DFT results

## P42/mnm RuO2(110) on Pmn21 Ag3AsS4(010)
r2SCAN+rVV10 results
remark: this method failed a lab check: work of separation
work of separation: 0.971 J m⁻²

## MgPd4Pt3 (C2/m, #12)
r²SCAN results
(ρλ)_max (worst transport axis): 12.9 ×10⁻¹⁶ Ω m²

## MgScZr (P4/nmm, #129)
r²SCAN results
spectral width of the hyperbolic regime: 0.00 eV
average interband contribution to Im(ε) in the 800–2500 nm range: 51

## LaO9V3 (P21/m, #11), La vacancy hopping, ion charge: 3, path: the easiest
r2SCAN on a learned potential's paths results
Em: 2.51 eV

## TlCu2PdCl8 (P-1)
HSE results
calculated VBM–CBM gap: 0.88 eV

## N3Ti2Zr (C2/m, #12)
MACE-MPA-0 (machine-learned potential) results
incompressibility: 237 GPa

## NbTaMo4 (Cmmm)
HSE results
heat of formation: -0.17 eV/atom

## BiMnNi6 (R-3m, #166), 2/2 superlattice
HSE results
remark: doubtful: it includes the strain energy of another functional's geometry
heat of formation: -0.09 eV/atom